Calculated properties

Task: estimate the r2SCAN result for Ga5 Rh1 Y1 (P4/mmm, no. 123).
Answer: permittivity at 633 nm (ε1) 1.2 and permittivity at 633 nm (ε2) 25